Simulation summary

compound & symmetry & case & expt. & method & remark & result \\
\hline
YIrSn & P-62m & - & - & r2SCAN & - & states at the Fermi level per eV per atom of its element (Y 4d) 0.67; states at the Fermi level per eV per atom of its element (Ir 5d) 0.53; states at the Fermi level per eV per atom of its element (Sn 5s) 0.019; states at the Fermi level per eV per atom of its element (Sn 5p) 0.60 \\
Cu6In2SnSb & Pmm2, orthorhombic & on the lattice of Ni6In2SnSb & - & r2SCAN & - & density of states within about 0.2 eV of the Fermi level 0.269 states/eV per atom \\
Ba2Cd2SeS3O16 & P1, triclinic & - & - & PBEsol & - & volume 14 Å³ per atom \\
V3Mn & Pm-3n, cubic & - & - & r2SCAN & - & unscreened plasma energy of free electrons 3.41 eV; lowest plasmon 11.13 eV; plasmonic quality −ε1/ε2 at 633 nm 0.32; sunlight absorbed by an opaque piece 35 %; daylight through a 10 nm film 16 %; mean interband ε2 from 800 to 2500 nm 65 \\
NaAs & P2_1/c, monoclinic & - & - & HSE06 & - & electronic permittivity 8.17; refractive index 2.86; birefringence 0.520; reflectance below the gap 0.232; electronic polarisability 7.88 Å³ per formula unit \\
PbCrO4 & P21/c & - & - & rVV10 & - & isotropic shear modulus 21.7 GPa; isotropic Young's modulus 57.5 GPa; isotropic Poisson's ratio 0.327; elastic constant C11 114 GPa; elastic constant C12 28.0 GPa; elastic constant C13 34.5 GPa \\
LiGaSe2 (lithium selenogallate) & I-42d, tetragonal & - & - & r2SCAN+D4 & - & static permittivity 8 \\
ZrNbC2 & R-3m, rhombohedral & - & - & r2SCAN & - & resistivity at 300 K of a square wire 8 nm wide in r2SCAN, with any correction for spin-orbit coupling 35.0 μΩ cm; Drude lifetime of the electrons at 300 K in r2SCAN, with any correction for spin-orbit coupling 6.7 fs; phonon-limited resistivity at 77 K by Ziman's formula in r2SCAN, with any correction for spin-orbit coupling 2.07 μΩ cm; plasma energy in r2SCAN, with any correction for spin-orbit coupling 5.69 eV; rise of the phonon-limited resistivity with temperature at 300 K in r2SCAN, with any correction for spin-orbit coupling 0.450 % per K; ratio of the highest to the lowest resistivity by direction in r2SCAN, with any correction for spin-orbit coupling 1.19 \\
Fm-3m Ag(111) on Fm-3m Mg2Ge(111) & - & - & - & r2SCAN+rVV10 with HSE06 band edges & this method failed a lab check: a barrier's change between two metals on one substrate & electron barrier 0.138 eV; hole barrier 0.283 eV \\
Ca2Al3Hf18N23 & R3m, rhombohedral & wavelength: 800, thickness: 10 & - & r2SCAN, for the best-conducting or the mean polarisation & - & energy of the lowest plasmon for the best-conducting or the mean polarisation 2.95 eV \\
SrBiGaO4 & Cmcm, orthorhombic & - & - & r2SCAN & - & hole mass (along c) 0.28 m_e; hole mass (along b) 2.2 m_e; hole mass (along a) 6.7 m_e \\
Ca3La3(BO3)5 & P6_3mc, hexagonal & at 600 K & - & r2SCAN & - & lattice thermal conductivity within one 100 nm grain (a) 1.2 W/(m K); lattice thermal conductivity within one 100 nm grain (b) 1.2 W/(m K); lattice thermal conductivity within one 100 nm grain (c) 1.3 W/(m K) \\
BaCu2(AsO4)2 & P21/c & - & - & r2SCAN & - & rms displacement at 298 K (Ba, a) 0.103 Å; rms displacement at 298 K (Ba, b) 0.123 Å; rms displacement at 298 K (Ba, c) 0.091 Å; rms displacement at 298 K (Cu, a) 0.109 Å; rms displacement at 298 K (Cu, b) 0.110 Å; rms displacement at 298 K (Cu, c) 0.080 Å \\
Rh3Zn & Pm-3m & - & - & PBEsol & - & density 11.55 g/cm³; mean distance to the nearest neighbour 2.669 Å; lattice constant a 3.774 Å; mean distance from the Zn site to its 12 nearest neighbours 2.669 Å \\
FeCoIrGa & F-43m, cubic & - & - & r2SCAN with spin–orbit coupling & - & orbital moments (spins along a, Fe) 0.071 μB; orbital moments (spins along a, Co) 0.019 μB; orbital moments (spins along a, Ir) 0.019 μB \\
Li2In2GeSe6 & Cc, monoclinic & - & - & r2SCAN+rVV10 shifted to the HSE06 gap & - & theoretical onset above band gap 0.58 eV; onset of direct absorption at 10 per μm 3.34 eV; direct absorption at 589 nm 0.00 per μm; efficiency of an ideal solar cell 0.5 μm thick by direct absorption 7.8 % \\
Au2Al2GeO6 & C2/m & on the lattice of Ag2Al2GeO6 & - & r2SCAN & - & theoretical smallest direct gap 0.772 eV \\
Cs3PaPu2Te6 & C2/m, monoclinic & - & - & r2SCAN+rVV10 & - & electrons per atom (filled shells, Cs 5p) 6.0; band centre from the Fermi level (filled shells, Cs 5p) -9.97 eV; electrons per atom (filled shells, Pa 6d) 2.4; electrons per atom (filled shells, Pa 5f) 1.8; band centre from the Fermi level (filled shells, Pa 5f) -1.11 eV; electrons per atom (filled shells, Pu 6d) 1.9 \\
Hf2CTe & P6_3/mmc, hexagonal & - & - & r2SCAN & - & unscreened plasma energy of free electrons 3.50 eV; least unscreened plasma energy over polarisations 3.11 eV; lowest plasmon 19.40 eV; sunlight absorbed by an opaque piece 50 %; daylight through a 10 nm film 36 %; width of hyperbolic range 0.00 eV \\
InP(110) [F-43m]/Ge(110) [Fd-3m] stack & - & - & the interface of Ge with InP: conduction band offset 0.04 eV (in size, (110) face, amorphous Ge overlayer, photoemission) & r2SCAN+rVV10 & this method missed its lab check & conduction offset (film less substrate) -0.12 eV \\
21R-carborundum & R3m, rhombohedral & - & - & r2SCAN & signs depend on the cell's orientation & second-harmonic coefficient (d33) 10.9 pm/V; second-harmonic coefficient (d31) -5.69 pm/V; second-harmonic coefficient (d22) 1.13 pm/V \\
polar orthorhombic hafnium dioxide & Pca2_1, orthorhombic & titanium–scandium defect pair (Ti_{Hf}–Sc_{Hf}) & - & HSE06 & some electrons of Sc_Hf–Ti_Hf(-6) may be the host's own; Sc_Hf–Ti_Hf(-6) may not be converged & binding energy (positive if they attract) (Sc_Hf(-1) + Ti_Hf(-2) + 3 e⁻ → Sc_Hf–Ti_Hf(-6)) -0.15 eV \\
SrCu3 & P6_3/mmc, hexagonal & - & - & r2SCAN & - & states at the Fermi level per eV per atom of its element (Sr 4d) 0.49; states at the Fermi level per eV per atom of its element (Cu 3d) 0.093 \\
NaAsSe3 & P2_1, monoclinic & - & - & r2SCAN+rVV10 & - & mean electron mass 0.27 electron masses \\